Computed values

compound  space group  method  remark  result
La<sub>2</sub>N<sub>2</sub>S  C2/c, No. 15  HSE06 + spin-orbit coupling  -  undoped electrical conductivity over relaxation time at 600 K 6.4e-05 ×10¹⁸ per Ω m s; undoped electrical conductivity over relaxation time at 900 K 0.0079 ×10¹⁸ per Ω m s
CaSnSeS  Pmm2, No. 25  HSE06 + spin-orbit coupling  -  relaxation-time-normalized electrical conductivity of the undoped crystal parallel to the c axis at 300 K 0.079 ×10¹⁸ per Ω m s; relaxation-time-normalized electrical conductivity of the undoped crystal parallel to the c axis at 600 K 0.66 ×10¹⁸ per Ω m s; relaxation-time-normalized electrical conductivity of the undoped crystal parallel to the c axis at 900 K 1.7 ×10¹⁸ per Ω m s
LiCaSb (lithium calcium antimonide)  Pnma, No. 62  HSE06 + spin-orbit coupling  -  undoped electrical conductivity over relaxation time at 600 K 0.00018 ×10¹⁸ per Ω m s; undoped electrical conductivity over relaxation time at 900 K 0.010 ×10¹⁸ per Ω m s
SnZnAg2TeS3  Cm, monoclinic  r²SCAN + spin-orbit coupling  The undoped crystal's own electrons and holes change the coefficient by 10 μV/K or more up to 10¹⁹ per cm³ at 600 K and up to 10²⁰ at 900 K, and the second set's often at heavier doping and lower temperature too. Those values, of which some even have their sign reversed, hang on the gap, and on giving electrons and holes the same relaxation time. r2SCAN usually makes a gap too narrow. HSE06 gives these bands a gap of 0.89 eV  intrinsic σ/τ along the most conductive axis at 300 K 0.0035 ×10¹⁸ per Ω m s; intrinsic σ/τ along the most conductive axis at 600 K 0.28 ×10¹⁸ per Ω m s; intrinsic σ/τ along the most conductive axis at 900 K 1.4 ×10¹⁸ per Ω m s; second-highest principal conductivity over scattering time at 300 K without doping 0.0025 ×10¹⁸ per Ω m s; second-highest principal conductivity over scattering time at 600 K without doping 0.21 ×10¹⁸ per Ω m s; second-highest principal conductivity over scattering time at 900 K without doping 1.0 ×10¹⁸ per Ω m s
Ca<sub>4</sub>Te<sub>2</sub>SeS  P2/m, No. 10  HSE06 + spin-orbit coupling  -  intrinsic σ/τ along the most conductive axis at 900 K 3.6e-05 ×10¹⁸ per Ω m s; second-highest principal conductivity over scattering time at 900 K without doping 3.5e-05 ×10¹⁸ per Ω m s; electrical conductivity divided by relaxation time (undoped, third-best conducting axis, 900 K) 2.4e-05 ×10¹⁸ per Ω m s
Ba2Ca2BiPO  I4mm  r²SCAN + spin-orbit coupling  The undoped crystal's own electrons and holes change the coefficient by 10 μV/K or more up to 10¹⁸ per cm³ at 300 K, up to 10¹⁹ at 600 K and up to 10¹⁹ at 900 K, and the second set's often at heavier doping and lower temperature too. Those values hang on the gap, and on giving electrons and holes the same relaxation time. r2SCAN usually makes a gap too narrow. HSE06 gives these bands a gap of 0.37 eV  σ<sub>a</sub>/τ (undoped, 300 K) 0.044 ×10¹⁸ per Ω m s; σ<sub>a</sub>/τ (undoped, 600 K) 0.70 ×10¹⁸ per Ω m s; σ<sub>a</sub>/τ (undoped, 900 K) 2.2 ×10¹⁸ per Ω m s; relaxation-time-normalized electrical conductivity of the undoped crystal parallel to the c axis at 300 K 0.0028 ×10¹⁸ per Ω m s; relaxation-time-normalized electrical conductivity of the undoped crystal parallel to the c axis at 600 K 0.041 ×10¹⁸ per Ω m s; relaxation-time-normalized electrical conductivity of the undoped crystal parallel to the c axis at 900 K 0.10 ×10¹⁸ per Ω m s
chalcopyrite CdGeP2  I-42d  HSE06 + spin-orbit coupling  -  σ<sub>a</sub>/τ (undoped, 900 K) 0.00010 ×10¹⁸ per Ω m s; relaxation-time-normalized electrical conductivity of the undoped crystal parallel to the c axis at 900 K 0.00011 ×10¹⁸ per Ω m s
Cu<sub>2</sub>Ga<sub>2</sub>TeS<sub>3</sub>  C2, No. 5  HSE06 + spin-orbit coupling  -  intrinsic σ/τ along the most conductive axis at 900 K 0.00011 ×10¹⁸ per Ω m s; second-highest principal conductivity over scattering time at 900 K without doping 0.00010 ×10¹⁸ per Ω m s; electrical conductivity divided by relaxation time (undoped, third-best conducting axis, 900 K) 9.8e-05 ×10¹⁸ per Ω m s
ScPSe<sub>2</sub>S<sub>2</sub>  P-1, No. 2  r²SCAN + spin-orbit coupling  -  undoped electrical conductivity over relaxation time at 900 K 0.00048 ×10¹⁸ per Ω m s
HfS3  Cmcm  HSE06 + spin-orbit coupling  -  undoped electrical conductivity over relaxation time at 900 K 0.00011 ×10¹⁸ per Ω m s
Be<sub>2</sub>SnSiAs<sub>4</sub>  I-4, No. 82  r²SCAN + spin-orbit coupling  The undoped crystal's own electrons and holes change the coefficient by 10 μV/K or more up to 10¹⁸ per cm³ at 900 K, and the second set's often at heavier doping and lower temperature too. Those values hang on the gap, and on giving electrons and holes the same relaxation time. r2SCAN usually makes a gap too narrow. HSE06 gives these bands a gap of 1.20 eV  undoped electrical conductivity over relaxation time at 600 K 0.00065 ×10¹⁸ per Ω m s; undoped electrical conductivity over relaxation time at 900 K 0.022 ×10¹⁸ per Ω m s
TiNiGe  Pnma  HSE06 + spin-orbit coupling  -  σ<sub>a</sub>/τ (undoped, 300 K) 11 ×10¹⁸ per Ω m s; σ<sub>a</sub>/τ (undoped, 600 K) 13 ×10¹⁸ per Ω m s; σ<sub>a</sub>/τ (undoped, 900 K) 15 ×10¹⁸ per Ω m s; intrinsic electrical conductivity in the b direction divided by the relaxation time at 300 K 30 ×10¹⁸ per Ω m s; intrinsic electrical conductivity in the b direction divided by the relaxation time at 600 K 37 ×10¹⁸ per Ω m s; intrinsic electrical conductivity in the b direction divided by the relaxation time at 900 K 45 ×10¹⁸ per Ω m s
monoclinic Cu2GeS3  Cc  HSE06 + spin-orbit coupling  -  intrinsic σ/τ along the most conductive axis at 600 K 6.1e-05 ×10¹⁸ per Ω m s; intrinsic σ/τ along the most conductive axis at 900 K 0.0058 ×10¹⁸ per Ω m s; second-highest principal conductivity over scattering time at 600 K without doping 3.2e-05 ×10¹⁸ per Ω m s; second-highest principal conductivity over scattering time at 900 K without doping 0.0030 ×10¹⁸ per Ω m s; electrical conductivity divided by relaxation time (undoped, third-best conducting axis, 600 K) 3e-05 ×10¹⁸ per Ω m s; electrical conductivity divided by relaxation time (undoped, third-best conducting axis, 900 K) 0.0027 ×10¹⁸ per Ω m s
Ag<sub>3</sub>AsO<sub>4</sub>  C2/c, No. 15  r²SCAN + spin-orbit coupling  The undoped crystal's own electrons and holes change the coefficient by 10 μV/K or more up to 10¹⁹ per cm³ at 600 K and up to 10²⁰ at 900 K, and the second set's often at heavier doping and lower temperature too. Those values, of which some even have their sign reversed, hang on the gap, and on giving electrons and holes the same relaxation time. r2SCAN usually makes a gap too narrow. HSE06 gives these bands a gap of 1.28 eV  intrinsic σ/τ along the most conductive axis at 300 K 0.0039 ×10¹⁸ per Ω m s; intrinsic σ/τ along the most conductive axis at 600 K 0.36 ×10¹⁸ per Ω m s; intrinsic σ/τ along the most conductive axis at 900 K 2.0 ×10¹⁸ per Ω m s; second-highest principal conductivity over scattering time at 300 K without doping 0.0022 ×10¹⁸ per Ω m s; second-highest principal conductivity over scattering time at 600 K without doping 0.21 ×10¹⁸ per Ω m s; second-highest principal conductivity over scattering time at 900 K without doping 1.2 ×10¹⁸ per Ω m s
BeCdSn<sub>2</sub>As<sub>4</sub> (beryllium cadmium tin arsenide)  I-4, No. 82  HSE06 + spin-orbit coupling  -  σ<sub>a</sub>/τ (undoped, 600 K) 0.0013 ×10¹⁸ per Ω m s; σ<sub>a</sub>/τ (undoped, 900 K) 0.035 ×10¹⁸ per Ω m s; relaxation-time-normalized electrical conductivity of the undoped crystal parallel to the c axis at 600 K 0.00090 ×10¹⁸ per Ω m s; relaxation-time-normalized electrical conductivity of the undoped crystal parallel to the c axis at 900 K 0.023 ×10¹⁸ per Ω m s
Ag<sub>2</sub>ZnSnTe<sub>3</sub>S  Cm, No. 8  r²SCAN + spin-orbit coupling  The undoped crystal's own electrons and holes change the coefficient by 10 μV/K or more up to 10¹⁹ per cm³ at 300 K, up to 10²⁰ at 600 K and up to 10²⁰ at 900 K, and the second set's often at heavier doping and lower temperature too. Those values, of which some even have their sign reversed, hang on the gap, and on giving electrons and holes the same relaxation time. r2SCAN usually makes a gap too narrow. HSE06 gives these bands a gap of 0.39 eV  undoped electrical conductivity over relaxation time at 300 K 0.44 ×10¹⁸ per Ω m s; undoped electrical conductivity over relaxation time at 600 K 1.8 ×10¹⁸ per Ω m s; undoped electrical conductivity over relaxation time at 900 K 4.4 ×10¹⁸ per Ω m s
rhombohedral Sb<sub>2</sub>Se<sub>3</sub>  R-3m, No. 166  r²SCAN + spin-orbit coupling  The undoped crystal's own electrons and holes change the coefficient by 10 μV/K or more up to 10¹⁸ per cm³ at 300 K, up to 10¹⁹ at 600 K and up to 10²⁰ at 900 K, and the second set's often at heavier doping and lower temperature too. Those values hang on the gap, and on giving electrons and holes the same relaxation time. r2SCAN usually makes a gap too narrow. HSE06 gives these bands a gap of 0.19 eV  undoped electrical conductivity over relaxation time at 300 K 0.10 ×10¹⁸ per Ω m s; undoped electrical conductivity over relaxation time at 600 K 0.63 ×10¹⁸ per Ω m s; undoped electrical conductivity over relaxation time at 900 K 1.9 ×10¹⁸ per Ω m s
ordered InAs<sub>0.5</sub>P<sub>0.5</sub>  I-42d, No. 122  r²SCAN + spin-orbit coupling  The undoped crystal's own electrons and holes change the coefficient by 10 μV/K or more up to 10¹⁸ per cm³ at 600 K and up to 10¹⁹ at 900 K, and the second set's often at heavier doping and lower temperature too. Those values hang on the gap, and on giving electrons and holes the same relaxation time. r2SCAN usually makes a gap too narrow. HSE06 gives these bands a gap of 0.88 eV  undoped electrical conductivity over relaxation time at 300 K 2.7e-05 ×10¹⁸ per Ω m s; undoped electrical conductivity over relaxation time at 600 K 0.016 ×10¹⁸ per Ω m s; undoped electrical conductivity over relaxation time at 900 K 0.17 ×10¹⁸ per Ω m s
Ta<sub>3</sub>Ru<sub>5</sub>B<sub>2</sub> (tantalum ruthenium boride)  P4/mbm, No. 127  HSE06 + spin-orbit coupling  -  σ<sub>a</sub>/τ (undoped, 300 K) 21 ×10¹⁸ per Ω m s; σ<sub>a</sub>/τ (undoped, 600 K) 20 ×10¹⁸ per Ω m s; σ<sub>a</sub>/τ (undoped, 900 K) 21 ×10¹⁸ per Ω m s; relaxation-time-normalized electrical conductivity of the undoped crystal parallel to the c axis at 300 K 470 ×10¹⁸ per Ω m s; relaxation-time-normalized electrical conductivity of the undoped crystal parallel to the c axis at 600 K 460 ×10¹⁸ per Ω m s; relaxation-time-normalized electrical conductivity of the undoped crystal parallel to the c axis at 900 K 460 ×10¹⁸ per Ω m s
Cu<sub>2</sub>CdSiSe<sub>2</sub>S<sub>2</sub>  C2, No. 5  r²SCAN + spin-orbit coupling  The undoped crystal's own electrons and holes change the coefficient by 10 μV/K or more up to 10¹⁸ per cm³ at 900 K, and the second set's often at heavier doping and lower temperature too. Those values hang on the gap, and on giving electrons and holes the same relaxation time. r2SCAN usually makes a gap too narrow. HSE06 gives these bands a gap of 1.85 eV  intrinsic σ/τ along the most conductive axis at 600 K 0.00021 ×10¹⁸ per Ω m s; intrinsic σ/τ along the most conductive axis at 900 K 0.013 ×10¹⁸ per Ω m s; second-highest principal conductivity over scattering time at 600 K without doping 0.00021 ×10¹⁸ per Ω m s; second-highest principal conductivity over scattering time at 900 K without doping 0.013 ×10¹⁸ per Ω m s; electrical conductivity divided by relaxation time (undoped, third-best conducting axis, 600 K) 0.00018 ×10¹⁸ per Ω m s; electrical conductivity divided by relaxation time (undoped, third-best conducting axis, 900 K) 0.011 ×10¹⁸ per Ω m s
sulvanite Cu3VS4  P-43m  r²SCAN + spin-orbit coupling  The undoped crystal's own electrons and holes change the coefficient by 10 μV/K or more up to 10¹⁸ per cm³ at 900 K, and the second set's often at heavier doping and lower temperature too. Those values hang on the gap, and on giving electrons and holes the same relaxation time. r2SCAN usually makes a gap too narrow. HSE06 gives these bands a gap of 2.01 eV  undoped electrical conductivity over relaxation time at 600 K 0.00017 ×10¹⁸ per Ω m s; undoped electrical conductivity over relaxation time at 900 K 0.014 ×10¹⁸ per Ω m s
CuZnGaSe<sub>3</sub> (copper zinc gallium selenide)  Cm, No. 8  HSE06 + spin-orbit coupling  -  intrinsic σ/τ along the most conductive axis at 600 K 7.1e-05 ×10¹⁸ per Ω m s; intrinsic σ/τ along the most conductive axis at 900 K 0.0057 ×10¹⁸ per Ω m s; second-highest principal conductivity over scattering time at 600 K without doping 4.8e-05 ×10¹⁸ per Ω m s; second-highest principal conductivity over scattering time at 900 K without doping 0.0038 ×10¹⁸ per Ω m s; electrical conductivity divided by relaxation time (undoped, third-best conducting axis, 600 K) 3.8e-05 ×10¹⁸ per Ω m s; electrical conductivity divided by relaxation time (undoped, third-best conducting axis, 900 K) 0.0030 ×10¹⁸ per Ω m s
LaBi<sub>5</sub>O<sub>9</sub> (lanthanum bismuth oxide)  Cm, No. 8  r²SCAN + spin-orbit coupling  The undoped crystal's own electrons and holes change the coefficient by 10 μV/K or more up to 10¹⁸ per cm³ at 900 K, and the second set's often at heavier doping and lower temperature too. Those values hang on the gap, and on giving electrons and holes the same relaxation time. r2SCAN usually makes a gap too narrow. HSE06 gives these bands a gap of 2.06 eV  undoped electrical conductivity over relaxation time at 900 K 0.0011 ×10¹⁸ per Ω m s
La<sub>4</sub>N<sub>2</sub>Se<sub>2</sub>S  C2/m, No. 12  r²SCAN + spin-orbit coupling  The undoped crystal's own electrons and holes change the coefficient by 10 μV/K or more up to 10¹⁸ per cm³ at 900 K, and the second set's often at heavier doping and lower temperature too. Those values hang on the gap, and on giving electrons and holes the same relaxation time. r2SCAN usually makes a gap too narrow. HSE06 gives these bands a gap of 1.62 eV  undoped electrical conductivity over relaxation time at 600 K 7.9e-05 ×10¹⁸ per Ω m s; undoped electrical conductivity over relaxation time at 900 K 0.0058 ×10¹⁸ per Ω m s
Sb3AsS6  Pmc21  HSE06 + spin-orbit coupling  -  undoped electrical conductivity over relaxation time at 900 K 0.0014 ×10¹⁸ per Ω m s
CrB-type SrSi  Cmcm  r²SCAN + spin-orbit coupling  The undoped crystal's own electrons and holes change the coefficient by 10 μV/K or more up to 10²¹ per cm³ at 300 K, up to 10²¹ at 600 K and up to 10²¹ at 900 K, and the second set's often at heavier doping and lower temperature too. Those values, of which some even have their sign reversed, hang on the overlap, and on giving electrons and holes the same relaxation time. r2SCAN can close a real gap  relaxation-time-normalized electrical conductivity of the undoped crystal parallel to the c axis at 300 K 180 ×10¹⁸ per Ω m s; relaxation-time-normalized electrical conductivity of the undoped crystal parallel to the c axis at 600 K 180 ×10¹⁸ per Ω m s; relaxation-time-normalized electrical conductivity of the undoped crystal parallel to the c axis at 900 K 190 ×10¹⁸ per Ω m s
CuSi2P3  Imm2  r²SCAN + spin-orbit coupling  The undoped crystal's own electrons and holes change the coefficient by 10 μV/K or more up to 10²⁰ per cm³ at 300 K, up to 10²⁰ at 600 K and up to 10²⁰ at 900 K, and the second set's often at heavier doping and lower temperature too. Those values, of which some even have their sign reversed, hang on the overlap, and on giving electrons and holes the same relaxation time. r2SCAN can close a real gap. HSE06 gives these bands a gap of 0.27 eV  relaxation-time-normalized electrical conductivity of the undoped crystal parallel to the c axis at 300 K 2.3 ×10¹⁸ per Ω m s; relaxation-time-normalized electrical conductivity of the undoped crystal parallel to the c axis at 600 K 4.6 ×10¹⁸ per Ω m s; relaxation-time-normalized electrical conductivity of the undoped crystal parallel to the c axis at 900 K 8.1 ×10¹⁸ per Ω m s
ordered Sb<sub>2</sub>Se<sub>2.625</sub>S<sub>0.375</sub>  P-1, No. 2  r²SCAN + spin-orbit coupling  The undoped crystal's own electrons and holes change the coefficient by 10 μV/K or more up to 10¹⁸ per cm³ at 900 K, and the second set's often at heavier doping and lower temperature too. Those values hang on the gap, and on giving electrons and holes the same relaxation time. r2SCAN usually makes a gap too narrow  undoped electrical conductivity over relaxation time at 600 K 0.00026 ×10¹⁸ per Ω m s; undoped electrical conductivity over relaxation time at 900 K 0.014 ×10¹⁸ per Ω m s
SrS<sub>2</sub> (strontium sulfide)  I4/mcm, No. 140  r²SCAN + spin-orbit coupling  -  undoped electrical conductivity over relaxation time at 900 K 0.00038 ×10¹⁸ per Ω m s
Ba<sub>2</sub>MgSbAs  Cmc2<sub>1</sub>, No. 36  r²SCAN + spin-orbit coupling  The undoped crystal's own electrons and holes change the coefficient by 10 μV/K or more up to 10¹⁸ per cm³ at 900 K, and the second set's often at heavier doping and lower temperature too. Those values hang on the gap, and on giving electrons and holes the same relaxation time. r2SCAN usually makes a gap too narrow. HSE06 gives these bands a gap of 1.24 eV  σ<sub>a</sub>/τ (undoped, 600 K) 0.00025 ×10¹⁸ per Ω m s; σ<sub>a</sub>/τ (undoped, 900 K) 0.014 ×10¹⁸ per Ω m s; intrinsic electrical conductivity in the b direction divided by the relaxation time at 600 K 8.4e-05 ×10¹⁸ per Ω m s; intrinsic electrical conductivity in the b direction divided by the relaxation time at 900 K 0.0046 ×10¹⁸ per Ω m s; relaxation-time-normalized electrical conductivity of the undoped crystal parallel to the c axis at 600 K 9.1e-05 ×10¹⁸ per Ω m s; relaxation-time-normalized electrical conductivity of the undoped crystal parallel to the c axis at 900 K 0.0055 ×10¹⁸ per Ω m s
CaMgSi  Pnma  HSE06 + spin-orbit coupling  -  relaxation-time-normalized electrical conductivity of the undoped crystal parallel to the c axis at 600 K 0.35 ×10¹⁸ per Ω m s; relaxation-time-normalized electrical conductivity of the undoped crystal parallel to the c axis at 900 K 1.7 ×10¹⁸ per Ω m s
CaRhIn<sub>4</sub> intermetallic  Pmma, No. 51  r²SCAN + spin-orbit coupling  The undoped crystal's own electrons and holes change the coefficient by 10 μV/K or more up to 10²¹ per cm³ at 300 K, up to 10²¹ at 600 K and up to 10²¹ at 900 K, and the second set's often at heavier doping and lower temperature too. Those values, of which some even have their sign reversed, hang on the overlap, and on giving electrons and holes the same relaxation time. HSE06 gives these bands no gap  undoped electrical conductivity over relaxation time at 300 K 260 ×10¹⁸ per Ω m s; undoped electrical conductivity over relaxation time at 600 K 260 ×10¹⁸ per Ω m s; undoped electrical conductivity over relaxation time at 900 K 250 ×10¹⁸ per Ω m s